Calculated properties

Formula & Space group & Method & Result \\
\hline
Ag2MgI4 & #65 & vdW-DF2 & conventional cell volume (Z = 2) 489.2 Å³; volume per atom 34.94 Å³ \\
TiPt2Al & #99 & r2SCAN meta-GGA & unit-cell volume 62.88 Å³; number of formula units Z 1 \\
VSI & C2/m & r2SCAN+rVV10 & unit cell volume (Z = 4) 294.4 Å³ \\
Li2BaSnS4 & #121 & GGA-PBE & unit cell volume (16 atoms) 388.5 Å³ \\
Au3Ag2In & #187 & HSE06 hybrid DFT & unit cell volume (6 atoms) 111.2 Å³ \\
ilmenite sodium antimonate & #148 & r2SCAN+rVV10 & volume of the conventional unit cell (hexagonal axes, 30 atoms) 383.1 Å³ \\
Sc6TeO4 & C2/m & HSE06 hybrid DFT & unit cell volume 321.5 Å³; number of atoms in the cell 22 \\
Ir4Ag3 & #69 & PET-OMat-S (machine-learned potential) & conventional cell volume (Z = 4) 444.8 Å³ \\
Sc2SbSe & #187 & PET-OMat-S (machine-learned potential) & unit cell volume 94.35 Å³; number of formula units Z 1 \\
YFe3RhAs12 & #13 & r2SCAN meta-GGA & cell volume (Z = 2) 578.0 Å³ \\
Fe2RuNi2 & #107 & PET-OMat-S (machine-learned potential) & volume of the unit cell (Z = 2) 117.9 Å³ \\
Mg2BN2Br & C2/c & PBEsol+SOC & volume of the unit cell 368.1 Å³; number of atoms in the cell 24 \\
FeRuZn6 & #63 & GGA-PBEsol & conventional cell volume (Z = 4) 416.6 Å³; volume per atom 13.02 Å³ \\
CaAl6 & P4/nbm & r2SCAN meta-GGA & unit-cell volume (14 atoms) 278.6 Å³ \\
Ag2MnZrSe4 & Fmm2 & optPBE-vdW & conventional cell volume 886.0 Å³; number of formula units Z 4 \\
Li2MnTeSe & #24 & HSE06 hybrid DFT & cell volume (20 atoms) 488.6 Å³; volume per atom 24.43 Å³ \\
Li2Ba3Ni2Sn8 & #12 & GGA-PBE & cell volume (30 atoms) 795.6 Å³ \\
Mo2WRu3Ni6 & #12 & SevenNet-l3i5 (machine-learned potential) & volume of the conventional unit cell (Z = 2) 307.7 Å³ \\
MgCrPCl & #25 & SevenNet-l3i5 (machine-learned potential) & conventional cell volume (Z = 1) 91.66 Å³ \\
tellurium & #221 & MACE-MPA-0 (machine-learned potential) & unit-cell volume (1 atom) 32.62 Å³; volume per atom 32.62 Å³ \\
rock-salt lead telluride & #225 & B3LYP & cell volume (Z = 4) 296.3 Å³; volume per atom 37.04 Å³ \\
HfCuGe & #139 & GGA-PBEsol & unit cell volume 187.2 Å³; number of atoms in the cell 12 \\
NdCuGa3 & I4mm & LDA+U & unit cell volume 173.5 Å³; number of atoms in the cell 10; volume per atom 17.35 Å³ \\
AlTi4Mo5 & P4/mmm & GGA-PBEsol & cell volume V 152.8 Å³; number of formula units Z 1; volume per atom 15.28 Å³ \\
BaNbB4 & #191 & PET-OMat-S (machine-learned potential) & cell volume V 72.65 Å³; number of formula units Z 1 \\
tin(II) telluride & #131 & GGA-PBEsol & cell volume (Z = 2) 141.8 Å³ \\
TaWC2 & #123 & r2SCAN meta-GGA & unit cell volume 42.93 Å³; number of formula units Z 1 \\
Zr13Hg6N8 & P-3m1 & r2SCAN meta-GGA & cell volume V (Z = 1) 438.5 Å³ \\
CaRu2GeAs & #107 & r2SCAN meta-GGA & conventional cell volume 179.7 Å³; number of atoms in the cell 10; volume per atom 17.97 Å³ \\
rubidium fluoride & #216 & GGA-PBE & volume of the conventional unit cell (Z = 4) 248.4 Å³ \\
dizirconium carbide & #162 & HSE06 hybrid DFT & cell volume (Z = 3) 151.3 Å³; volume per atom 16.81 Å³ \\
Sr2C3 & #220 & GGA-PBEsol & cell volume (Z = 8) 699.6 Å³ \\